DFT results

Compound & Space group & Method & Estimated EC − E_5d(Ce³⁺) [eV] \\
\hline
tetragonal YAl3S6 (yttrium aluminum sulfide) & P4/ncc, #130 & r2SCAN+U, at the ground state's structure & 0.71 \\
monoclinic Al1 N1 O5 Si1 Y2 & C2, #5 & r2SCAN+U, at the ground state's structure & 0.17 \\
triclinic C1 Ca10 O27 P6 & P1, #1 & r2SCAN+U, at the ground state's structure & 1.60 \\
rhombohedral LaYO3 (lanthanum yttrium oxide) & R3c, #161 & r2SCAN+U, at the ground state's structure & 0.46 \\